Calculated properties

r2SCAN meta-GGA run on Pb2CrSbO6 (C2/m, no. 12) (remark: another spin order may be lower) finished: net magnetic moment = 3.0 μB per formula unit
r²SCAN+D4 run on Pa4SeS (P4/nmm) (remark: the magnetic order is undecided) finished: net magnetic moment = 0.00 μB per formula unit
AM05 run on Co2Ni (I4/mmm, no. 139) finished: net magnetic moment = 3.80 μB per formula unit
r²SCAN+rVV10 run on Li2BeI4 (Pnma) finished: net magnetic moment = 0.00 μB per formula unit